Computed values

r2SCAN run on monoclinic Ba2BiSbO6, uniaxial [100] strain of +3%, laterally clamped finished: softest optical mode frequency at q = 0 (negative if unstable) = -48.94 cm-1, average high-frequency dielectric constant = 4.948, polarization-averaged long-wavelength refractive index = 2.224
r2SCAN run on ordered Zn0.5Cd0.5S (I-42d, tetragonal) finished: softest optical mode frequency at q = 0 (negative if unstable) = 65.22 cm-1, average high-frequency dielectric constant = 5.498, polarization-averaged long-wavelength refractive index = 2.345
MACE-MPA-0 (machine-learned potential) run on Ti3Ru (Fm-3m, cubic) finished: softest optical mode frequency at q = 0 (negative if unstable) = 130.8 cm-1
PBEsol run on TaNiAl (P-6m2) finished: softest optical mode frequency at q = 0 (negative if unstable) = 76.90 cm-1
PBEsol run on PtRhCu2 (Fm-3m) finished: softest optical mode frequency at q = 0 (negative if unstable) = 137.2 cm-1
LDA run on HgZn2S2Te (P3m1, trigonal) finished: softest optical mode frequency at q = 0 (negative if unstable) = 31.96 cm-1
r2SCAN run on Ca3BBiO3 (P63/mmc), on the lattice of Ca3BSbO3 finished: softest optical mode frequency at q = 0 (negative if unstable) = 58.22 cm-1, average high-frequency dielectric constant = 5.379, polarization-averaged long-wavelength refractive index = 2.319, Δn (ne − no) = -0.141
GFN1-xTB (tight binding) run on TiS2 (P42/mnm, tetragonal), under an applied pressure of 4 GPa (remark: doubtful: it relaxed to a cell whose proportions differ from the given one's by over 8%) finished: softest optical mode frequency at q = 0 (negative if unstable) = -37.77 cm-1